compound; space group; system; theory; result
Cs2N3I; P4/mbm; -; rMS-RPBEl; formation energy -0.53 eV per atom
CaPd2Sb2; P4/nmm; -; r2SCAN; "states at the Fermi level per eV per atom of its element (Ca 3d) 0.28; states at the Fermi level per eV per atom of its element (Pd 4d) 0.28; states at the Fermi level per eV per atom of its element (Sb 5s) 0.056; states at the Fermi level per eV per atom of its element (Sb 5p) 0.47"
BaScRhO6; P-31c; -3% isotropic strain within the (0001) plane; PET-OMat-S (machine-learned potential); volume 15.5 Å³ per atom
Ti6IrBi; Pm-3; +1.5% isotropic strain within the (001) plane; r2SCAN; lowest optical phonon at the zone centre (negative if imaginary) 90.70 cm⁻¹